First-principles data

Formula, Space group, Theory, Result
orthorhombic CsGd2LiS4, Cmcm, r2SCAN+rVV10, electric field gradient V_zz at Cs -4.64 ×10²¹ V/m²; η_Q(Cs) 0.72; absolute value of the nuclear quadrupole coupling constant of cesium 0.385 MHz; Cs NQR frequency ν_NQR (highest line) 0.078 MHz; electric field gradient V_zz at Li -0.083 ×10²¹ V/m²; η_Q(Li) 0.29
orthorhombic NiPt4V, Cmmm, r2SCAN, electric field gradient V_zz at V -1.01 ×10²¹ V/m²; η_Q(V) 0.47; absolute value of the nuclear quadrupole coupling constant of vanadium 1.27 MHz; V NQR frequency ν_NQR (highest line) 0.266 MHz; electric field gradient V_zz at Ni 2.26 ×10²¹ V/m²
monoclinic C10H14Cl2F5N3Ti, C2/c, r2SCAN+rVV10, electric field gradient V_zz at Ti -3.03 ×10²¹ V/m²; η_Q(Ti) 0.64; absolute value of the nuclear quadrupole coupling constant of titanium 18.1 MHz; Ti NQR frequency ν_NQR (highest line) 3.71 MHz; electric field gradient V_zz at Cl 6.58 ×10²¹ V/m²; η_Q(Cl) 0.23
tetragonal AgAlV, P4/nmm, r2SCAN, electric field gradient V_zz at V 4.63 ×10²¹ V/m²; η_Q(V) 0.00; absolute value of the nuclear quadrupole coupling constant of vanadium 5.83 MHz; V NQR frequency ν_NQR (highest line) 1.25 MHz; electric field gradient V_zz at Ag -4.41 ×10²¹ V/m²; η_Q(Ag) 0.00
monoclinic AlNbO4, P2/c, r2SCAN, electric field gradient V_zz at Al 0.39 ×10²¹ V/m²; η_Q(Al) 0.45; absolute value of the nuclear quadrupole coupling constant of aluminum 1.38 MHz; Al NQR frequency ν_NQR (highest line) 0.399 MHz; electric field gradient V_zz at Nb 11.7 ×10²¹ V/m²; η_Q(Nb) 0.17
orthorhombic AsPd2, Amm2, r2SCAN, electric field gradient V_zz at As 10.4 ×10²¹ V/m²; η_Q(As) 0.03; absolute value of the nuclear quadrupole coupling constant of arsenic 78.0 MHz; As NQR frequency ν_NQR (highest line) 39.0 MHz
orthorhombic Sb2Ti3Zr, Pmc2_1, r2SCAN, electric field gradient V_zz at Zr -6.06 ×10²¹ V/m²; η_Q(Zr) 0.01; absolute value of the nuclear quadrupole coupling constant of zirconium 25.8 MHz; Zr NQR frequency ν_NQR (highest line) 7.74 MHz
trigonal Cl6LaPuRb, P-31c, r2SCAN+U, electric field gradient V_zz at Rb 0.38 ×10²¹ V/m²; η_Q(Rb) 0.00; absolute value of the nuclear quadrupole coupling constant of rubidium 1.22 MHz; Rb NQR frequency ν_NQR (highest line) 0.612 MHz; electric field gradient V_zz at La 2.60 ×10²¹ V/m²; η_Q(La) 0.00
tetragonal Cd4CsSb3, P4/mmm, r2SCAN+rVV10, electric field gradient V_zz at Cs -0.36 ×10²¹ V/m²; η_Q(Cs) 0.00; absolute value of the nuclear quadrupole coupling constant of cesium 0.030 MHz; Cs NQR frequency ν_NQR (highest line) 0.006 MHz; electric field gradient V_zz at Cd -7.17 ×10²¹ V/m²; η_Q(Cd) 0.76
tetragonal SiTeV, P4/nmm, r2SCAN+rVV10, electric field gradient V_zz at V -2.68 ×10²¹ V/m²; η_Q(V) 0.02; absolute value of the nuclear quadrupole coupling constant of vanadium 3.37 MHz; V NQR frequency ν_NQR (highest line) 0.722 MHz; electric field gradient V_zz at Si -3.44 ×10²¹ V/m²; η_Q(Si) 0.05
orthorhombic Pd2SbSn, Pbcm, r2SCAN, electric field gradient V_zz at Sn 4.51 ×10²¹ V/m²; η_Q(Sn) 0.35; electric field gradient V_zz at Sb 3.50 ×10²¹ V/m²; η_Q(Sb) 0.46; absolute value of the nuclear quadrupole coupling constant of antimony 45.9 MHz; Sb NQR frequency ν_NQR (highest line) 13.3 MHz
monoclinic AsAuO3, C2/m, r2SCAN, electric field gradient V_zz at As 4.94 ×10²¹ V/m²; η_Q(As) 0.36; absolute value of the nuclear quadrupole coupling constant of arsenic 37.2 MHz; As NQR frequency ν_NQR (highest line) 19.0 MHz
orthorhombic AgCa3Ga2, Cmmm, r2SCAN, electric field gradient V_zz at Ga -0.71 ×10²¹ V/m²; η_Q(Ga) 0.28; absolute value of the nuclear quadrupole coupling constant of gallium 2.93 MHz; Ga NQR frequency ν_NQR (highest line) 1.48 MHz
monoclinic K2MoO9P2, C2/c, r2SCAN, electric field gradient V_zz at Mo 10.4 ×10²¹ V/m²; η_Q(Mo) 0.61; absolute value of the nuclear quadrupole coupling constant of molybdenum 5.55 MHz; Mo NQR frequency ν_NQR (highest line) 1.56 MHz
triclinic CuC10O2N2H8S2, P-1, r2SCAN+rVV10, electric field gradient V_zz at S 18.8 ×10²¹ V/m²; η_Q(S) 0.12; absolute value of the nuclear quadrupole coupling constant of sulfur 31.6 MHz; S NQR frequency ν_NQR (highest line) 15.8 MHz
orthorhombic Ag3F8Ge, C222, r2SCAN, electric field gradient V_zz at Ge 4.61 ×10²¹ V/m²; η_Q(Ge) 0.18; absolute value of the nuclear quadrupole coupling constant of germanium 21.8 MHz; Ge NQR frequency ν_NQR (highest line) 3.63 MHz
hexagonal BaPt2Sr, P-6m2, r2SCAN, electric field gradient V_zz at Ba 10.8 ×10²¹ V/m²; η_Q(Ba) 0.00; absolute value of the nuclear quadrupole coupling constant of barium 61.9 MHz; Ba NQR frequency ν_NQR (highest line) 30.9 MHz; electric field gradient V_zz at Sr 6.61 ×10²¹ V/m²; η_Q(Sr) 0.00
Y2NiRuAl, Imm2, r2SCAN, electric field gradient V_zz at Ru -12.6 ×10²¹ V/m²; η_Q(Ru) 0.59; absolute value of the nuclear quadrupole coupling constant of ruthenium 140 MHz; Ru NQR frequency ν_NQR (highest line) 39.7 MHz; electric field gradient V_zz at Al 3.67 ×10²¹ V/m²; η_Q(Al) 0.54
cubic AuCr2S4, Fd-3m, r2SCAN, electric field gradient V_zz at Au 0.00 ×10²¹ V/m²; electric field gradient V_zz at Cr -1.07 ×10²¹ V/m²; η_Q(Cr) 0.00; absolute value of the nuclear quadrupole coupling constant of chromium 3.88 MHz; Cr NQR frequency ν_NQR (highest line) 1.94 MHz; electric field gradient V_zz at S 5.06 ×10²¹ V/m²
orthorhombic Ag5AlCa6, Immm, r2SCAN, electric field gradient V_zz at Al 0.63 ×10²¹ V/m²; η_Q(Al) 0.06; absolute value of the nuclear quadrupole coupling constant of aluminum 2.23 MHz; Al NQR frequency ν_NQR (highest line) 0.670 MHz
monoclinic CaLaO4, Cm, r2SCAN, electric field gradient V_zz at Ca 1.88 ×10²¹ V/m²; η_Q(Ca) 0.21; absolute value of the nuclear quadrupole coupling constant of calcium 1.86 MHz; Ca NQR frequency ν_NQR (highest line) 0.396 MHz; electric field gradient V_zz at La 5.33 ×10²¹ V/m²; η_Q(La) 0.08
Cu(O2)F2, C2/m, r2SCAN+rVV10, electric field gradient V_zz at Cu -18.2 ×10²¹ V/m²; absolute value of the nuclear quadrupole coupling constant of copper 96.6 MHz; Cu NQR frequency ν_NQR (highest line) 48.5 MHz; electric field gradient V_zz at O 14.3 ×10²¹ V/m²; η_Q(O) 0.02
trigonal La2MgZn6, P-3m1, r2SCAN, electric field gradient V_zz at La -2.85 ×10²¹ V/m²; η_Q(La) 0.00; absolute value of the nuclear quadrupole coupling constant of lanthanum 14.2 MHz; La NQR frequency ν_NQR (highest line) 3.05 MHz; electric field gradient V_zz at Mg 0.65 ×10²¹ V/m²; η_Q(Mg) 0.00
monoclinic AgBaMg11, C2/m, r2SCAN, electric field gradient V_zz at Ba 3.66 ×10²¹ V/m²; η_Q(Ba) 0.05; absolute value of the nuclear quadrupole coupling constant of barium 20.9 MHz; Ba NQR frequency ν_NQR (highest line) 10.4 MHz; electric field gradient V_zz at Ag -1.68 ×10²¹ V/m²; η_Q(Ag) 0.51
triclinic BaP8, P-1, r2SCAN, electric field gradient V_zz at Ba -2.57 ×10²¹ V/m²; η_Q(Ba) 0.89; absolute value of the nuclear quadrupole coupling constant of barium 14.6 MHz; Ba NQR frequency ν_NQR (highest line) 8.23 MHz
rhombohedral CrS8Ti3, R-3m, r2SCAN+rVV10, electric field gradient V_zz at Cr -3.63 ×10²¹ V/m²; η_Q(Cr) 0.00; absolute value of the nuclear quadrupole coupling constant of chromium 13.2 MHz; Cr NQR frequency ν_NQR (highest line) 6.59 MHz; electric field gradient V_zz at Ti -2.01 ×10²¹ V/m²; η_Q(Ti) 0.07
monoclinic SSe2Sr6Te3, C2/m, r2SCAN+rVV10, electric field gradient V_zz at Se -2.45 ×10²¹ V/m²; η_Q(Se) 0.28; electric field gradient V_zz at S -1.05 ×10²¹ V/m²; η_Q(S) 0.61; absolute value of the nuclear quadrupole coupling constant of sulfur 1.76 MHz; S NQR frequency ν_NQR (highest line) 0.936 MHz
monoclinic AuO2Ra, C2/m, r2SCAN, electric field gradient V_zz at Ra 43.1 ×10²¹ V/m²; η_Q(Ra) 0.98
InBi, P4/nmm, r2SCAN+rVV10, electric field gradient V_zz at In -2.36 ×10²¹ V/m²; η_Q(In) 0.00; absolute value of the nuclear quadrupole coupling constant of indium 44.1 MHz; In NQR frequency ν_NQR (highest line) 7.35 MHz; electric field gradient V_zz at Bi -6.69 ×10²¹ V/m²; η_Q(Bi) 0.00
orthorhombic CaCo5Si3, Cmcm, r2SCAN, electric field gradient V_zz at Ca 1.94 ×10²¹ V/m²; η_Q(Ca) 0.46; absolute value of the nuclear quadrupole coupling constant of calcium 1.91 MHz; Ca NQR frequency ν_NQR (highest line) 0.400 MHz
monoclinic CHF2KO4S2, P2_1/c, r2SCAN+rVV10, electric field gradient V_zz at K 1.23 ×10²¹ V/m²; η_Q(K) 0.91; absolute value of the nuclear quadrupole coupling constant of potassium 1.80 MHz; K NQR frequency ν_NQR (highest line) 1.01 MHz; electric field gradient V_zz at H 2.81 ×10²¹ V/m²; η_Q(H) 0.18
NaScAs2O7, C2, r2SCAN, electric field gradient V_zz at Na 1.84 ×10²¹ V/m²; η_Q(Na) 0.48; absolute value of the nuclear quadrupole coupling constant of sodium 4.62 MHz; Na NQR frequency ν_NQR (highest line) 2.40 MHz; electric field gradient V_zz at Sc -0.98 ×10²¹ V/m²; η_Q(Sc) 0.56